## AgV2O6 (P-1)
r2SCAN results
elastic constant C45: -1.2 GPa
elastic constant C46: -1.1 GPa
elastic constant C56: -2.6 GPa

## InGa3O6 (P-1), electrons
HSE06+SOC results
Seebeck coefficient at 300 K and a carrier concentration of 1e+18 cm⁻³: -321 μV K⁻¹
Seebeck coefficient at 300 K and a carrier concentration of 1e+19 cm⁻³: -141 μV K⁻¹
Seebeck coefficient at 300 K and a carrier concentration of 1e+20 cm⁻³: -38 μV K⁻¹